Calculated properties

We ran optB86b-vdW on Ca3SnSe4 (space group P4/mmm) and found that its unit-cell volume is 209.4 Å³ and its number of atoms in the cell is 8. We ran DFT-PBEsol on chalcopyrite CuBS2 and found that its unit-cell volume (16 atoms) is 220.1 Å³.